First-principles data

* KAgTeF6 (P3): r²SCAN hole effective mass m$_h$* in the (001) plane 14 m₀, hole effective mass along c 10 m₀
* Na$_5$Pr$_4$Si$_4$O$_{16}$F (I$\bar{4}$), vacant silicon site (VSi): r2SCAN with HSE06 band edges number of unpaired electrons (q = -4) 0.00
* CaAlSiN$_3$ (P2$_1$), hole transport: HSE06+SOC thermoelectric power at 600 K and a carrier density of 1e+18 cm⁻³ 726 uV/K, thermoelectric power at 600 K and a carrier density of 1e+19 cm⁻³ 528 uV/K, thermoelectric power at 600 K and a carrier density of 1e+20 cm⁻³ 331 uV/K, thermoelectric power at 600 K and a carrier density of 1e+21 cm⁻³ 146 uV/K
* Hf$_2$Al$_3$ (Fdd2): r²SCAN theoretical E$_{gap}$ with SO coupling 0.00 eV
* EuGaGe (P6$_3$/mmc): r²SCAN shear modulus 43.5 GPa, tensile modulus 104 GPa, ν 0.19, density 7.04 g cm⁻³, bulk modulus 52.8 GPa, Ranganathan–Ostoja-Starzewski anisotropy index 0.52
* 3C-SiC (F$\bar{4}$3m), vacant carbon site (VC), in the growth that favours it most: r2SCAN with HSE06 band edges ΔE$_f$(q = +2) with the Fermi energy at the VBM 0.59 eV
* Ti7MoN8 (Fm-3m): r²SCAN Im ε$_{inter}$ at ħω = 3 eV 3.0, Im ε$_{inter}$ at ħω = 5 eV 5.7
* SrMg2Bi2 (P-3m1), Li on Mg's site, in the growth that favours it most: r2SCAN+rVV10 with HSE06 band edges ΔE$_f$(q = 0) with the Fermi energy at the VBM 0.49 eV, ΔE$_f$(q = -1) with the Fermi energy at the VBM 0.51 eV